Computed values

CuInZrSe2S (Cmcm), mobile electrons by r2SCAN + spin-orbit coupling (remark: The undoped crystal's own electrons and holes change the coefficient by 10 μV/K or more up to 10¹⁹ per cm³ at 600 K and up to 10¹⁹ at 900 K, and the second set's often at heavier doping and lower temperature too. Those values hang on the gap, and on giving electrons and holes the same relaxation time. r2SCAN usually makes a gap too narrow. HSE06 gives these bands a gap of 0.79 eV) -> Seebeck coefficient at 900 K (doping 1e+19 per cm³) -206 μV/K, Seebeck coefficient at 900 K (doping 1e+20 per cm³) -290 μV/K, Seebeck coefficient at 900 K (doping 1e+21 per cm³) -107 μV/K
WMoTe4 (Cmm2), electrons by r2SCAN + spin-orbit coupling (remark: The undoped crystal's own electrons and holes change the coefficient by 10 μV/K or more up to 10¹⁹ per cm³ at 900 K, and the second set's often at heavier doping and lower temperature too. Those values hang on the gap, and on giving electrons and holes the same relaxation time. r2SCAN usually makes a gap too narrow. HSE06 gives these bands a gap of 1.07 eV) -> Seebeck coefficient at 900 K (doping 1e+18 per cm³) -303 μV/K, Seebeck coefficient at 900 K (doping 1e+19 per cm³) -530 μV/K, Seebeck coefficient at 900 K (doping 1e+20 per cm³) -354 μV/K, Seebeck coefficient at 900 K (doping 1e+21 per cm³) -168 μV/K
MgZnO2 (I-42d), mobile electrons by r2SCAN + spin-orbit coupling -> Seebeck coefficient at 900 K (doping 1e+18 per cm³) -487 μV/K, Seebeck coefficient at 900 K (doping 1e+19 per cm³) -292 μV/K, Seebeck coefficient at 900 K (doping 1e+20 per cm³) -121 μV/K
BeZnSn2As4 (I-42m), electrons by HSE06 + spin-orbit coupling -> Seebeck coefficient at 900 K (doping 1e+18 per cm³) -452 μV/K, Seebeck coefficient at 900 K (doping 1e+19 per cm³) -289 μV/K, Seebeck coefficient at 900 K (doping 1e+20 per cm³) -138 μV/K
Ba(ClO4)2·3H2O (P63/m), valence-band holes by HSE06 + spin-orbit coupling (remark: The holes are so heavy that they may hop rather than move in bands, which the calculation assumes) -> Seebeck coefficient at 900 K (doping 1e+18 per cm³) 853 μV/K, Seebeck coefficient at 900 K (doping 1e+19 per cm³) 655 μV/K, Seebeck coefficient at 900 K (doping 1e+20 per cm³) 456 μV/K, Seebeck coefficient at 900 K (doping 1e+21 per cm³) 256 μV/K
Ni2W(CN)8 (I4/mcm), holes by r2SCAN + spin-orbit coupling (remark: The undoped crystal's own electrons and holes change the coefficient by 10 μV/K or more up to 10¹⁸ per cm³ at 900 K, and the second set's often at heavier doping and lower temperature too. Those values hang on the gap, and on giving electrons and holes the same relaxation time. r2SCAN usually makes a gap too narrow) -> Seebeck coefficient at 900 K (doping 1e+18 per cm³) 593 μV/K, Seebeck coefficient at 900 K (doping 1e+19 per cm³) 463 μV/K, Seebeck coefficient at 900 K (doping 1e+20 per cm³) 266 μV/K
Bi3SbSe6 (P21/m), valence-band holes by r2SCAN + spin-orbit coupling (remark: The undoped crystal's own electrons and holes change the coefficient by 10 μV/K or more up to 10¹⁸ per cm³ at 600 K and up to 10¹⁹ at 900 K, and the second set's often at heavier doping and lower temperature too. Those values, of which some even have their sign reversed, hang on the gap, and on giving electrons and holes the same relaxation time. r2SCAN usually makes a gap too narrow. HSE06 gives these bands a gap of 0.86 eV) -> Seebeck coefficient at 900 K (doping 1e+18 per cm³) -198 μV/K, Seebeck coefficient at 900 K (doping 1e+19 per cm³) 194 μV/K, Seebeck coefficient at 900 K (doping 1e+20 per cm³) 325 μV/K, Seebeck coefficient at 900 K (doping 1e+21 per cm³) 148 μV/K
Cs2PtH6 (Fm-3m), valence-band holes by r2SCAN + spin-orbit coupling -> Seebeck coefficient at 900 K (doping 1e+18 per cm³) 817 μV/K, Seebeck coefficient at 900 K (doping 1e+19 per cm³) 618 μV/K, Seebeck coefficient at 900 K (doping 1e+20 per cm³) 420 μV/K, Seebeck coefficient at 900 K (doping 1e+21 per cm³) 221 μV/K
strontium bismuth tantalum oxide (Cmc21), mobile electrons by HSE06 + spin-orbit coupling -> Seebeck coefficient at 900 K (doping 1e+18 per cm³) -679 μV/K, Seebeck coefficient at 900 K (doping 1e+19 per cm³) -481 μV/K, Seebeck coefficient at 900 K (doping 1e+20 per cm³) -287 μV/K, Seebeck coefficient at 900 K (doping 1e+21 per cm³) -118 μV/K
Cd5Te4S (R3m), mobile electrons by r2SCAN + spin-orbit coupling (remark: The undoped crystal's own electrons and holes change the coefficient by 10 μV/K or more up to 10¹⁸ per cm³ at 900 K, and the second set's often at heavier doping and lower temperature too. Those values hang on the gap, and on giving electrons and holes the same relaxation time. r2SCAN usually makes a gap too narrow. HSE06 gives these bands a gap of 0.84 eV) -> Seebeck coefficient at 900 K (doping 1e+18 per cm³) -268 μV/K, Seebeck coefficient at 900 K (doping 1e+19 per cm³) -194 μV/K, Seebeck coefficient at 900 K (doping 1e+20 per cm³) -69 μV/K
BaLaAgSeS2 (Cmcm), valence-band holes by r2SCAN + spin-orbit coupling -> Seebeck coefficient at 900 K (doping 1e+18 per cm³) 718 μV/K, Seebeck coefficient at 900 K (doping 1e+19 per cm³) 520 μV/K, Seebeck coefficient at 900 K (doping 1e+20 per cm³) 326 μV/K, Seebeck coefficient at 900 K (doping 1e+21 per cm³) 152 μV/K
InSbTe3 (R3m), valence-band holes by HSE06 + spin-orbit coupling -> Seebeck coefficient at 900 K (doping 1e+18 per cm³) -80 μV/K, Seebeck coefficient at 900 K (doping 1e+19 per cm³) -48 μV/K, Seebeck coefficient at 900 K (doping 1e+20 per cm³) 134 μV/K, Seebeck coefficient at 900 K (doping 1e+21 per cm³) 98 μV/K
NbSeBr3 (P2/c), mobile electrons by r2SCAN + spin-orbit coupling (remark: The undoped crystal's own electrons and holes change the coefficient by 10 μV/K or more up to 10¹⁹ per cm³ at 900 K, and the second set's often at heavier doping and lower temperature too. Those values hang on the gap, and on giving electrons and holes the same relaxation time. r2SCAN usually makes a gap too narrow. HSE06 gives these bands a gap of 1.68 eV) -> Seebeck coefficient at 900 K (doping 1e+18 per cm³) -327 μV/K, Seebeck coefficient at 900 K (doping 1e+19 per cm³) -513 μV/K, Seebeck coefficient at 900 K (doping 1e+20 per cm³) -334 μV/K, Seebeck coefficient at 900 K (doping 1e+21 per cm³) -140 μV/K
YBi2InO6 (P21/c), valence-band holes by r2SCAN + spin-orbit coupling -> Seebeck coefficient at 900 K (doping 1e+18 per cm³) 819 μV/K, Seebeck coefficient at 900 K (doping 1e+19 per cm³) 621 μV/K, Seebeck coefficient at 900 K (doping 1e+20 per cm³) 422 μV/K, Seebeck coefficient at 900 K (doping 1e+21 per cm³) 222 μV/K
GaSbS3 (Pnma), mobile electrons by r2SCAN + spin-orbit coupling -> Seebeck coefficient at 900 K (doping 1e+18 per cm³) -609 μV/K, Seebeck coefficient at 900 K (doping 1e+19 per cm³) -412 μV/K, Seebeck coefficient at 900 K (doping 1e+20 per cm³) -223 μV/K, Seebeck coefficient at 900 K (doping 1e+21 per cm³) -79 μV/K
CuCd2GaSe4 (I-42m), valence-band holes by r2SCAN + spin-orbit coupling (remark: The undoped crystal's own electrons and holes change the coefficient by 10 μV/K or more up to 10¹⁸ per cm³ at 600 K and up to 10¹⁹ at 900 K, and the second set's often at heavier doping and lower temperature too. Those values, of which some even have their sign reversed, hang on the gap, and on giving electrons and holes the same relaxation time. r2SCAN usually makes a gap too narrow. HSE06 gives these bands a gap of 1.29 eV) -> Seebeck coefficient at 900 K (doping 1e+18 per cm³) -200 μV/K, Seebeck coefficient at 900 K (doping 1e+19 per cm³) 405 μV/K, Seebeck coefficient at 900 K (doping 1e+20 per cm³) 358 μV/K, Seebeck coefficient at 900 K (doping 1e+21 per cm³) 179 μV/K
AgAuCl4 (C2/c), electrons by HSE06 + spin-orbit coupling -> Seebeck coefficient at 900 K (doping 1e+18 per cm³) -674 μV/K, Seebeck coefficient at 900 K (doping 1e+19 per cm³) -476 μV/K, Seebeck coefficient at 900 K (doping 1e+20 per cm³) -281 μV/K, Seebeck coefficient at 900 K (doping 1e+21 per cm³) -108 μV/K
BiGa2OF7 (Imm2), mobile electrons by r2SCAN + spin-orbit coupling -> Seebeck coefficient at 900 K (doping 1e+18 per cm³) -787 μV/K, Seebeck coefficient at 900 K (doping 1e+19 per cm³) -589 μV/K, Seebeck coefficient at 900 K (doping 1e+20 per cm³) -391 μV/K, Seebeck coefficient at 900 K (doping 1e+21 per cm³) -193 μV/K
GaRhF6 (R-3), valence-band holes by HSE06 + spin-orbit coupling (remark: The holes are so heavy that they may hop rather than move in bands, which the calculation assumes) -> Seebeck coefficient at 900 K (doping 1e+18 per cm³) 882 μV/K, Seebeck coefficient at 900 K (doping 1e+19 per cm³) 684 μV/K, Seebeck coefficient at 900 K (doping 1e+20 per cm³) 485 μV/K, Seebeck coefficient at 900 K (doping 1e+21 per cm³) 285 μV/K
TiGeO4 (P21/c), mobile electrons by r2SCAN + spin-orbit coupling -> Seebeck coefficient at 900 K (doping 1e+18 per cm³) -740 μV/K, Seebeck coefficient at 900 K (doping 1e+19 per cm³) -542 μV/K, Seebeck coefficient at 900 K (doping 1e+20 per cm³) -348 μV/K, Seebeck coefficient at 900 K (doping 1e+21 per cm³) -181 μV/K
AgBi2S3Cl (P21/m), electrons by HSE06 + spin-orbit coupling -> Seebeck coefficient at 900 K (doping 1e+18 per cm³) -580 μV/K, Seebeck coefficient at 900 K (doping 1e+19 per cm³) -409 μV/K, Seebeck coefficient at 900 K (doping 1e+20 per cm³) -226 μV/K, Seebeck coefficient at 900 K (doping 1e+21 per cm³) -83 μV/K
Sr2MgSbAs (Cmc21), mobile electrons by HSE06 + spin-orbit coupling -> Seebeck coefficient at 900 K (doping 1e+18 per cm³) -574 μV/K, Seebeck coefficient at 900 K (doping 1e+19 per cm³) -378 μV/K, Seebeck coefficient at 900 K (doping 1e+20 per cm³) -196 μV/K, Seebeck coefficient at 900 K (doping 1e+21 per cm³) -81 μV/K
AgCuZnSnTe4 (I-4), mobile electrons by r2SCAN + spin-orbit coupling (remark: The undoped crystal's own electrons and holes change the coefficient by 10 μV/K or more up to 10¹⁹ per cm³ at 300 K, up to 10²⁰ at 600 K and up to 10²⁰ at 900 K, and the second set's often at heavier doping and lower temperature too. Those values hang on the overlap, and on giving electrons and holes the same relaxation time. r2SCAN can close a real gap. HSE06 gives these bands a gap of 0.24 eV) -> Seebeck coefficient at 900 K (doping 1e+18 per cm³) -22 μV/K, Seebeck coefficient at 900 K (doping 1e+19 per cm³) -27 μV/K, Seebeck coefficient at 900 K (doping 1e+20 per cm³) -71 μV/K, Seebeck coefficient at 900 K (doping 1e+21 per cm³) -69 μV/K
LaTa3O9 (Pnma), mobile electrons by r2SCAN + spin-orbit coupling -> Seebeck coefficient at 900 K (doping 1e+18 per cm³) -755 μV/K, Seebeck coefficient at 900 K (doping 1e+19 per cm³) -556 μV/K, Seebeck coefficient at 900 K (doping 1e+20 per cm³) -358 μV/K, Seebeck coefficient at 900 K (doping 1e+21 per cm³) -158 μV/K
indium oxide bromide (Pmmn), mobile electrons by HSE06 + spin-orbit coupling -> Seebeck coefficient at 900 K (doping 1e+18 per cm³) -476 μV/K, Seebeck coefficient at 900 K (doping 1e+19 per cm³) -282 μV/K, Seebeck coefficient at 900 K (doping 1e+20 per cm³) -114 μV/K
SrLaScO4 (Cmc21), mobile electrons by HSE06 + spin-orbit coupling -> Seebeck coefficient at 900 K (doping 1e+18 per cm³) -673 μV/K, Seebeck coefficient at 900 K (doping 1e+19 per cm³) -475 μV/K, Seebeck coefficient at 900 K (doping 1e+20 per cm³) -284 μV/K, Seebeck coefficient at 900 K (doping 1e+21 per cm³) -126 μV/K
β-AuSe (C2/m), electrons by r2SCAN + spin-orbit coupling (remark: The undoped crystal's own electrons and holes change the coefficient by 10 μV/K or more up to 10²⁰ per cm³ at 300 K, up to 10²⁰ at 600 K and up to 10²⁰ at 900 K, and the second set's often at heavier doping and lower temperature too. Those values hang on the overlap, and on giving electrons and holes the same relaxation time. r2SCAN can close a real gap. HSE06 gives these bands a gap of 0.15 eV) -> Seebeck coefficient at 900 K (doping 1e+18 per cm³) -34 μV/K, Seebeck coefficient at 900 K (doping 1e+19 per cm³) -38 μV/K, Seebeck coefficient at 900 K (doping 1e+20 per cm³) -69 μV/K, Seebeck coefficient at 900 K (doping 1e+21 per cm³) -60 μV/K
LaTiTaO6 (C2), valence-band holes by HSE06 + spin-orbit coupling -> Seebeck coefficient at 900 K (doping 1e+18 per cm³) 845 μV/K, Seebeck coefficient at 900 K (doping 1e+19 per cm³) 647 μV/K, Seebeck coefficient at 900 K (doping 1e+20 per cm³) 449 μV/K, Seebeck coefficient at 900 K (doping 1e+21 per cm³) 256 μV/K
Pt2Si (P-62m), holes by r2SCAN + spin-orbit coupling (remark: The undoped crystal's own electrons and holes change the coefficient by 10 μV/K or more up to 10²¹ per cm³ at 300 K, up to 10²¹ at 600 K and up to 10²¹ at 900 K, and the second set's often at heavier doping and lower temperature too. Those values hang on the overlap, and on giving electrons and holes the same relaxation time. HSE06 gives these bands no gap) -> Seebeck coefficient at 900 K (doping 1e+18 per cm³) 19 μV/K, Seebeck coefficient at 900 K (doping 1e+19 per cm³) 19 μV/K, Seebeck coefficient at 900 K (doping 1e+20 per cm³) 19 μV/K, Seebeck coefficient at 900 K (doping 1e+21 per cm³) 18 μV/K
hexagonal Sb2Te (P-3m1), valence-band holes by r2SCAN + spin-orbit coupling (remark: The undoped crystal's own electrons and holes change the coefficient by 10 μV/K or more up to 10¹⁹ per cm³ at 300 K, up to 10²⁰ at 600 K and up to 10²⁰ at 900 K, and the second set's often at heavier doping and lower temperature too. Those values, of which some even have their sign reversed, hang on the gap, and on giving electrons and holes the same relaxation time. r2SCAN usually makes a gap too narrow) -> Seebeck coefficient at 900 K (doping 1e+18 per cm³) -6 μV/K, Seebeck coefficient at 900 K (doping 1e+19 per cm³) 1 μV/K, Seebeck coefficient at 900 K (doping 1e+20 per cm³) 58 μV/K, Seebeck coefficient at 900 K (doping 1e+21 per cm³) 55 μV/K
Sr(IO3)2·H2O (C2/c), holes by r2SCAN + spin-orbit coupling -> Seebeck coefficient at 900 K (doping 1e+18 per cm³) 779 μV/K, Seebeck coefficient at 900 K (doping 1e+19 per cm³) 581 μV/K, Seebeck coefficient at 900 K (doping 1e+20 per cm³) 383 μV/K, Seebeck coefficient at 900 K (doping 1e+21 per cm³) 188 μV/K
MgZr2O5 (Cmcm), valence-band holes by r2SCAN + spin-orbit coupling -> Seebeck coefficient at 900 K (doping 1e+18 per cm³) 833 μV/K, Seebeck coefficient at 900 K (doping 1e+19 per cm³) 634 μV/K, Seebeck coefficient at 900 K (doping 1e+20 per cm³) 437 μV/K, Seebeck coefficient at 900 K (doping 1e+21 per cm³) 244 μV/K